{"formula": "Co6PdGe4", "sg": "No. 156", "xc": "DFT-PBEsol", "remark": "without LO-TO splitting", "top zone-centre optical mode [cm-1]": 322}